First-principles data

When ZrVGe2 (P4/mmm) is calculated with SevenNet-l3i5 (machine-learned potential), the heat of formation is -0.25 eV/atom. When TiMoCu2 (Pmmm) is calculated with PET-OMat-S (machine-learned potential), the heat of formation is 0.07 eV/atom. When ordered In0.5Ga0.5Sb (No. 123) is calculated with MACE-MPA-0 (machine-learned potential), the heat of formation is 0.05 eV/atom. When RbLa2CuTeSe3 (Cmcm) is calculated with r2SCAN, the heat of formation is -1.75 eV/atom. When ordered Zr0.5Ti1.5As (No. 139) is calculated with r2SCAN, the heat of formation is -0.99 eV/atom. We ran r2SCAN on TiTaGe2 (No. 166) and found that its heat of formation is -0.27 eV/atom. We ran r²SCAN+rVV10 on LiAuSe (Cmme) and found that its heat of formation is -0.68 eV/atom. We ran r²SCAN+rVV10 on LaPtH4 (Immm) and found that its heat of formation is -0.63 eV/atom.